First-principles data

We ran r2SCAN with HSE06's shift on amorphous As19Te59Se22 and found that its index of refraction (n) for 1550 nm light is 4.166.
We ran r2SCAN with HSE06's shift on amorphous Sb51S49 (remark: a learned potential made the glass) and found that its index of refraction (n) for 1550 nm light is 3.398.
When amorphous As23Ga17Se60 is calculated with r2SCAN with HSE06's shift (remark: a learned potential made the glass), the index of refraction (n) for 1550 nm light is 2.747.
When amorphous Ge32As24Te44 is calculated with r2SCAN with HSE06's shift (remark: a learned potential made the glass), the index of refraction (n) for 1550 nm light is 4.418.
When amorphous Si23Se77 is calculated with r2SCAN with HSE06's shift (remark: a learned potential made the glass), the index of refraction (n) for 1550 nm light is 2.257.
When a-Te$_{0.85}$Sn$_{0.08}$S$_{0.07}$ is calculated with r2SCAN with HSE06's shift (remark: a learned potential made the glass), the index of refraction (n) for 1550 nm light is 5.283.
We ran r2SCAN with HSE06's shift on a-Se$_{0.58}$Si$_{0.22}$In$_{0.2}$ (remark: a learned potential made the glass) and found that its index of refraction (n) for 1550 nm light is 2.570.
When amorphous Si19Sn14Te67 is calculated with r2SCAN with HSE06's shift (remark: a learned potential made the glass), the index of refraction (n) for 1550 nm light is 3.849.
We ran r2SCAN with HSE06's shift on a-Sb$_{0.55}$Se$_{0.32}$In$_{0.13}$ (remark: a learned potential made the glass) and found that its index of refraction (n) for 1550 nm light is 5.170.
We ran r2SCAN with HSE06's shift on a-Te$_{0.38}$Se$_{0.31}$Sb$_{0.19}$As$_{0.12}$ (remark: a learned potential made the glass) and found that its index of refraction (n) for 1550 nm light is 4.041.
When a-Te$_{0.68}$In$_{0.18}$Sn$_{0.14}$ is calculated with r2SCAN with HSE06's shift (remark: a learned potential made the glass), the index of refraction (n) for 1550 nm light is 4.390.
When amorphous Ge20Ag6Te74 is calculated with r2SCAN with HSE06's shift (remark: a learned potential made the glass), the index of refraction (n) for 1550 nm light is 4.860.
When a-Se$_{0.59}$Si$_{0.32}$Ge$_{0.09}$ is calculated with r2SCAN with HSE06's shift (remark: a learned potential made the glass), the index of refraction (n) for 1550 nm light is 2.364.
We ran r2SCAN with HSE06's shift on a-Se$_{0.6}$Sb$_{0.22}$As$_{0.18}$ (remark: a learned potential made the glass) and found that its index of refraction (n) for 1550 nm light is 3.163.
When a-Te$_{0.54}$Si$_{0.29}$Ge$_{0.17}$ is calculated with r2SCAN with HSE06's shift (remark: a learned potential made the glass), the index of refraction (n) for 1550 nm light is 3.438.
We ran r2SCAN with HSE06's shift on a-Ge$_{0.42}$S$_{0.33}$Se$_{0.25}$ (remark: a learned potential made the glass) and found that its index of refraction (n) for 1550 nm light is 2.727.
We ran r2SCAN with HSE06's shift on a-Si$_{0.38}$Te$_{0.34}$Ge$_{0.28}$ (remark: a learned potential made the glass) and found that its index of refraction (n) for 1550 nm light is 4.156.
When a-Te$_{0.5}$Ge$_{0.31}$Se$_{0.19}$ is calculated with r2SCAN with HSE06's shift (remark: a learned potential made the glass), the index of refraction (n) for 1550 nm light is 3.776.
When a-Te$_{0.53}$Si$_{0.47}$ is calculated with r2SCAN with HSE06's shift (remark: a learned potential made the glass), the index of refraction (n) for 1550 nm light is 3.093.
When a-Sb$_{0.55}$Se$_{0.38}$Sn$_{0.07}$ is calculated with r2SCAN with HSE06's shift (remark: a learned potential made the glass), the index of refraction (n) for 1550 nm light is 4.884.
We ran r2SCAN with HSE06's shift on a-Te$_{0.39}$Si$_{0.37}$Se$_{0.24}$ (remark: a learned potential made the glass) and found that its index of refraction (n) for 1550 nm light is 2.654.
When a-Se$_{0.56}$Sb$_{0.44}$ is calculated with r2SCAN with HSE06's shift (remark: a learned potential made the glass), the index of refraction (n) for 1550 nm light is 3.489.
When a-Te$_{0.74}$Ge$_{0.21}$Sb$_{0.05}$ is calculated with r2SCAN with HSE06's shift (remark: a learned potential made the glass), the index of refraction (n) for 1550 nm light is 4.484.
We ran r2SCAN with HSE06's shift on a-Te$_{0.55}$As$_{0.39}$Ge$_{0.06}$ (remark: a learned potential made the glass) and found that its index of refraction (n) for 1550 nm light is 4.322.